First-principles data

## SrZrO3 in R-3c
DFT (r2SCAN) results
remark: has imaginary modes
optical dielectric constant: 4.24
index of refraction: 2.06
Δn: 0.030
sub-bandgap reflectance: 0.120
electronic polarizability: 8.64 Å³ per formula unit
frequency of the highest polar LO mode: 722 1/cm

## TaW in P-1, neutral tungsten vacancy (site 3 of 4), 32-atom cell
vdW-DF results
near-Fermi-level density of states (DOS, window half-width ≈ 0.4 eV): 0.764 states/eV per atom